Q: What does r2SCAN+rVV10 give for C$_{28}$H$_{20}$CoN$_8$O$_{12}$ [C2, #5]?
A: The m*$_{DOS}$ (electrons) is 9.7 m₀, the effective density of states in the conduction band at 300 K is 7.6e+20 cm^-3, the ΔE to next CB (same spin) is 0.00 eV, the spin splitting between the conduction band edges is 0.01 eV, the DOS effective mass m*$_{DOS}$ (holes) is 13 m₀ and the effective valence band density of states (300 K) is 1.2e+21 cm^-3.

Q: What does HISS give for LiLuNiSi [F$\bar{4}$3m, #216]?
A: The effective mass of electrons is 0.44 m₀.

Q: What does DFT-HSE06 give for interstitial N in amorphous InGaZnO4 (mean over sites) (remark: this method failed its lab check; a learned potential made the glass)?
A: The effective on-site correlation energy U at charge 0 is 0.45 eV, the effective on-site correlation energy U at charge -1 is 1.30 eV and the effective on-site correlation energy U at charge -2 is -0.93 eV.

Task: estimate the DFT (LDA) result for CaMgGa$_3$ [I$\bar{4}$m2, #119] (same cell size and shape as CaZnGa$_3$).
Answer: DOS within ~0.2 eV of E$_F$ 0.217 states/eV per atom

Q: What does DFT-r2SCAN give for SrBiO$_2$I [Cmcm, #63]?
A: The pressure derivative of the band gap is -40.1 meV/GPa, the calculated band-gap deformation potential dE_g/d ln V is 1.50 eV, the calculated V(∂E$_g$^dir/∂V) is -0.82 eV and the B is 37.3 GPa.

Q: What does DFT-r2SCAN give for Mg$_{14}$ZnBi [Amm2, #38]?
A: The D(E$_F$) with spin-orbit interaction is 0.37 per eV per atom.

Task: estimate the DFT-r2SCAN result for Cu4HfS4 [I-42m] (remark: signs depend on the cell's orientation).
Answer: ionic Pockels tensor component r$_{41}$^ion -0.79 pm/V and ionic Pockels tensor component r$_{63}$^ion -0.89 pm/V

Q: What does r2SCAN with HSE06 band edges give for Li at the Sr position ($\mathrm{Li_{Sr}}$) in Sr$_3$GeO$_5$ [P4/ncc, #130] (at (0.06, 0.94, 0.25), Wyckoff 8f) (remark: further charges may be stable)?
A: The no. of unpaired electrons for defect charge 0 is 1 and the no. of unpaired electrons for defect charge -1 is 0.00.